Simulation summary

orthorhombic Pd5Sr2As4 (Fmmm, No. 69) was studied in DFT (r2SCAN), where its E above hull equals 106 meV atom⁻¹, its cohesive energy Ec equals 3.94 eV/atom, its DOS at the Fermi level equals 0.40 per eV per atom, its bare Sommerfeld coefficient equals 10.4 mJ/(mol K²) and its density equals 7.39 g/cm3.

Within DFT (r2SCAN), La2Au3Ga6 (P-62m) is found to have an E above hull of 54 meV atom⁻¹, a cohesive energy Ec of 3.84 eV/atom, a DOS at the Fermi level of 0.49 per eV per atom, a bare Sommerfeld coefficient of 12.9 mJ/(mol K²), a density of 9.26 g/cm3 and a formation energy per atom including spin-orbit coupling of -0.671 eV/atom.

Within PBEsol+DMFT, tetragonal Al3CoRh2 (P4/mmm, No. 123) is found to have a Sommerfeld coefficient γ of 6.696 mJ/(mol K²).

Within DFT (r2SCAN), tetragonal Al4V2Ca (I4/mmm, No. 139) is found to have a cohesive energy Ec of 4.01 eV/atom, a DOS at the Fermi level of 0.24 per eV per atom, a bare Sommerfeld coefficient of 3.92 mJ/(mol K²) and a density of 3.38 g/cm3.